Computed values

Hf8In (I4/mmm) / DFT-r2SCAN / ρ × λ (worst axis): 19.3 ×10⁻¹⁶ Ω m²
Nd2MoC2 (P4_2/mnm, No. 136) / DFT-r2SCAN / unscreened free-electron (Drude) plasma energy: 2.03 eV / minimum unscreened ħω_p over polarizations: 1.26 eV / fraction of incident sunlight absorbed by an opaque specimen: 49 % / T_lum (film thickness 10 nm): 31 % / absorptive part ε_2 of the interband dielectric function averaged from 800 to 2500 nm: 32
YTiSbO6 (P312), at 300 K / DFT-r2SCAN / κ_L: 8.8 W/m·K / isotopically pure lattice thermal conductivity: 8.8 W/m·K / lattice thermal conductivity κ_L for 100 nm grains: 5.5 W/m·K / phonon thermal diffusivity: 3.6 mm²/s / C_V: 2.47 MJ/(m³ K) / heat-capacity-weighted anharmonic phonon linewidth as a percentage of frequency: 1.7
ScZn2Ga3 (Cmmm, No. 65) / DFT-r2SCAN / mean atoms-in-molecules (AIM) basin volume for Sc: 11.3 Å^3 / mean atoms-in-molecules (AIM) basin volume for Zn: 15.5 Å^3 / mean atoms-in-molecules (AIM) basin volume for Ga: 18.4 Å^3
BaAl(BO3)F2 (P-62c, No. 190), temp. 300 K / DFT-r2SCAN / κ_L: 3.1 W/m·K / isotopically pure lattice thermal conductivity: 3.1 W/m·K / lattice thermal conductivity κ_L for 100 nm grains: 2.5 W/m·K / phonon thermal diffusivity: 1.3 mm²/s / C_V: 2.37 MJ/(m³ K) / heat-capacity-weighted anharmonic phonon linewidth as a percentage of frequency: 2.2
InCrSe3 (Pnma, No. 62) / r²SCAN+rVV10 / number of electrons in occupied 5s states per In atom: 1.0 / DOS-weighted average of E − E_VBM over occupied In 5s states: -6.09 eV / number of electrons in occupied 5p states per In atom: 1.6 / number of electrons in occupied 3d states per Cr atom: 4.7 / DOS-weighted average of E − E_VBM over occupied Cr 3d states: -1.91 eV / number of electrons in occupied 4p states per Se atom: 4.5
Cs2RbInCl6 (Pmmn) / r²SCAN+rVV10 / mean atoms-in-molecules (AIM) basin volume for Cs: 41.0 Å^3 / mean atoms-in-molecules (AIM) basin volume for Rb: 26.4 Å^3 / mean atoms-in-molecules (AIM) basin volume for In: 13.3 Å^3 / mean atoms-in-molecules (AIM) basin volume for Cl: 34.7 Å^3
Mn(VO)2(PO4)2·4H2O (I4/m) / r²SCAN+U / paramagnetic Curie temperature θ_p: 71 K